amorphous GeO2, Ti on Ge's site, mean over sites, Fermi level at the valence band's top, against ω-Ti and Ge
functional: r2SCAN
remark: the same calculation in HSE06 failed its lab check; a learned potential made the glass
formation energy (charge +1): -4.19 eV
formation energy (charge 0): -4.38 eV

amorphous O<sub>0.6</sub>Sc<sub>0.4</sub>, substitutional Ge impurity at the Sc site (GeSc), avg. over sites, E<sub>F</sub> = 0 at the VBM, references Ge (elemental) and Sc (hcp, A3)
functional: r2SCAN
remark: the same calculation in HSE06 failed its lab check; a learned potential made the glass
formation energy (charge +1): 3.07 eV
formation energy (charge 0): 6.51 eV
formation energy (charge -1): 8.69 eV

amorphous O<sub>0.5714</sub>In<sub>0.1429</sub>Ga<sub>0.1429</sub>Zn<sub>0.1429</sub>, Zn-on-Ga antisite defect (ZnGa), site average, E<sub>F</sub> = 0 at the VBM, chemical potentials from hcp Zn and alpha-Ga
functional: r2SCAN
remark: the same calculation in HSE06 failed its lab check; a learned potential made the glass
formation energy (charge 0): 2.84 eV
formation energy (charge -1): 3.10 eV

amorphous ZrO2, O vacancy, mean over sites, Fermi level at the valence band's top, against O2 molecules
functional: HSE06
remark: this method failed its lab check; a learned potential made the glass; the carrier often lies away from the defect
formation energy (charge -2): 15.15 eV